DFT results

- NaGaTeO5 (C2/c), gap: HSE06, wavelength: 589, thickness: 500: r2SCAN with independent particles and HSE06's gap, at 589 nm refractive index at 589 nm (for photon energies below the direct gap) 1.807, birefringence Δn at 589 nm for a photon energy below the direct gap 0.013
- BaSrFe4O8 (P-31m), gap: HSE06, wavelength: 589, thickness: 200: r2SCAN+U with independent particles and HSE06's gap, at 589 nm refractive index at 589 nm (for photon energies below the direct gap) 2.01, birefringence Δn at 589 nm for a photon energy below the direct gap 0.031